| Crystal | Theory | Remark | low-frequency dielectric constant |
|---|---|---|---|
| amorphous Si63B22Zn15 oxide | DFT (r2SCAN) | a learned potential made the glass | 4.858 |
| amorphous Si56Al44 oxide | DFT (r2SCAN) | a learned potential made the glass | 5.10 |
| melt-quenched amorphous B₂CH₂ (mass density 1.297 g cm⁻³) | DFT (r2SCAN) | a learned potential made the glass | 4.967 |
| melt-quenched amorphous Ge₀.₇₅Nb₀.₁₈Bi₀.₀₇O₂.₀₆ | DFT (r2SCAN) | a learned potential made the glass | 8.983 |
| melt-quenched amorphous W₀.₃₃Ti₀.₁₆Te₀.₅₁O₂.₃₃ | DFT (r2SCAN) | a learned potential made the glass | 24.604 |
| amorphous Ga56Ge30Al14 oxide | DFT (r2SCAN) | a learned potential made the glass | 10.7 |